Calculated properties

PdRbCsC2 (space group No. 156); hybrid DFT (HSE06); volume of the conventional unit cell: 142.0 Å³; number of formula units Z: 1
Al7Co2Fe2 (space group No. 12); PET-OMat-S (machine-learned potential); volume of the conventional unit cell: 293.0 Å³; number of formula units Z: 2
Lu2CaO4 (space group No. 62); DFT (r2SCAN); volume of the conventional unit cell (28 atoms): 367.6 Å³
AlZnY2 (space group No. 44); PET-OMAD-S (machine-learned potential); volume of the conventional unit cell: 178.0 Å³; number of formula units Z: 2
Sn3Cu12Sb (space group No. 25); MACE-MPA-0 (machine-learned potential); volume of the conventional unit cell (Z = 1): 232.6 Å³; volume per atom: 14.54 Å³
MoHfN2 (space group No. 174); DFT-PBEsol; volume of the conventional unit cell (12 atoms): 136.5 Å³; volume per atom: 11.38 Å³
Al3Ga2InAs6 (space group No. 157); MACE-MPA-0 (machine-learned potential); volume of the conventional unit cell (Z = 1): 294.0 Å³
CdLi2Ge (space group No. 216); DFT-PBEsol; volume of the conventional unit cell: 262.1 Å³; number of formula units Z: 4